hybrid DFT (HSE06) predicts that YMoO3 (Pnma) has a HSE06-calculated average altermagnetic (AM) splitting of opposite-spin bands of 0.015 eV. hybrid DFT (HSE06) gives orthorhombic copper germanate (CuGeO3) (Pnma, orthorhombic) a HSE06-calculated average altermagnetic (AM) splitting of opposite-spin bands of 0.019 eV.